DFT results

Compound	Symmetry	Method	Result
Mn8Be3B6	Cmmm	r2SCAN meta-GGA	unit cell volume (Z = 2) 305.7 Å³
TaNbTiSi6	P2	PET-OMat-S (machine-learned potential)	unit cell volume (9 atoms) 131.1 Å³; volume per atom 14.57 Å³
YHf2Ga9	P4/mmm	r2SCAN meta-GGA	unit cell volume (12 atoms) 210.2 Å³; volume per atom 17.52 Å³
Li2FCl	P4/mmm	DFT (PBEsol)	unit cell volume 50.76 Å³; number of formula units Z 1; volume per atom 12.69 Å³
Au4Be3	Im-3m	DFT (PBEsol)	unit cell volume 192.5 Å³; number of formula units Z 2
TiSeS	P3m1	r2SCAN+D3(BJ)	unit cell volume (6 atoms) 124.6 Å³; volume per atom 20.77 Å³
RhIr	P-3m1	r2SCAN meta-GGA	unit cell volume (Z = 2) 56.07 Å³
CsTlTi4V6O24	P21	r2SCAN+U	unit cell volume 1105 Å³; number of formula units Z 2
In5Ga2P3As4	R3m	r2SCAN meta-GGA	unit cell volume (hexagonal axes) 1079 Å³; number of atoms in the cell 42
BaAu2HfSe4	I222	PET-OMAD-S (machine-learned potential)	unit cell volume (16 atoms) 436.9 Å³; volume per atom 27.30 Å³
ZrSnSSe3	Pm	rev-vdW-DF2	unit cell volume (Z = 2) 303.5 Å³
hcp Co	P63/mmc	DFT (PBE)	unit cell volume (2 atoms) 21.65 Å³